Simulation summary

Er1 H2 K3 O10 Si3 (Pnma), Ba substitutional on K, site 4c at 0.13 0.25 0.08; r2SCAN with HSE06 band edges (remark: 4f levels left out); transition level above valence band (+1/0) 6.44 eV; transition level below conduction band (+1/0) 0.09 eV
Au1 C1 Co1 Sc2 (P4/mmm); DFT (r2SCAN); states at the Fermi level per eV per atom of its element (Sc 3d) 0.43; states at the Fermi level per eV per atom of its element (Co 3d) 0.58; states at the Fermi level per eV per atom of its element (Au 5d) 0.066; states at the Fermi level per eV per atom of its element (C 2p) 0.12
1L-PbI2 supported on Pt(110); r2SCAN+rVV10 with HSE06 band edges (remark: the sheet didn't stay whole; this method failed a lab check: a barrier's change between two contacts, against spectra); hole barrier 1.743 eV
Ca1 O7 P2 V1 (P-1), at 300 K; r2SCAN+U; cubic forces at classical thermal displacements percent of harmonic 13; four phonon percent of heat carrying phonons scattering 15; tunnelling percent of conductivity 17
Sr3SiO5 (I4/mcm), La substituting for Sr (10-fold site), 1 in 12; DFT (PBEsol) (remark: doubtful: the moment doesn't fit the electron count, so bands are partly filled on this k-mesh); net spin moment of the cell 0.552 μB; largest spin moment on one atom 0.120 μB
LaIr2GaSi (I4mm); DFT (r2SCAN); plasma frequency 4.37 eV; rms Fermi velocity 5.28 ×10⁵ m/s; resistivity times mean free path 15.5 ×10⁻¹⁶ Ω m²; lowest plasma frequency 3.39 eV; highest plasma frequency 5.84 eV; resistivity times mean free path along best axis 9.11 ×10⁻¹⁶ Ω m²
amorphous germanium-tellurium-selenium (34 at.% Ge, 15 at.% Te and 51 at.% Se); r2SCAN+rVV10 (remark: a learned potential made the glass; this method failed its lab check; its conductivities tend to be low); Allen-Feldman thermal conductivity (600 K) 0.149 W/(m K)
Ag3 Ca3 Mg1 (C2/m); DFT (r2SCAN); plasma frequency 3.94 eV; rms Fermi velocity 5.48 ×10⁵ m/s; resistivity times mean free path 19.0 ×10⁻¹⁶ Ω m²; lowest plasma frequency 3.55 eV; highest plasma frequency 4.20 eV; resistivity times mean free path along best axis 17.8 ×10⁻¹⁶ Ω m²
Y2W2O9 (Pbcn); r2SCAN shifted to the HSE06 gap; onset of direct absorption at 1 per μm 4.43 eV; computed onset above band gap 0.67 eV; onset of direct absorption at 10 per μm 4.96 eV; direct absorption at 589 nm 0.00 per μm; efficiency of an ideal solar cell 0.5 μm thick by direct absorption 0.0 %
I6 Na2 Pm1 Rb1 (R3); r2SCAN+rVV10; volume 42 Å³ per atom
Ac3 Al2 Mo1 O9 (P-3m1); r2SCAN+U shifted to the HSE06 gap; refractive index at long wavelengths 2.13; electronic permittivity 4.54; refractive index at 589 nm 2.18; birefringence at long wavelengths 0.005; birefringence at 589 nm 0.007; Abbe number 33
SnP3 (R-3m), holes; r2SCAN + spin-orbit coupling (remark: The undoped crystal's own electrons and holes change the coefficient by 10 μV/K or more up to 10²¹ per cm³ at 300 K, up to 10²¹ at 600 K and up to 10²¹ at 900 K, and the second set's often at heavier doping and lower temperature too. Those values hang on the overlap, and on giving electrons and holes the same relaxation time. r2SCAN can close a real gap. HSE06 gives these bands no gap); highest power factor over relaxation time (300 K) 0.26 ×10¹⁰ W/(m K² s); highest power factor over relaxation time (600 K) 1.1 ×10¹⁰ W/(m K² s); highest power factor over relaxation time (900 K) 2.1 ×10¹⁰ W/(m K² s)